Computed values

Crystal  Space group  Theory  Unit-cell volume [Å³]  Number of formula units Z
In8Te3Se2S3  P4mm  GGA-PBE  406.0  1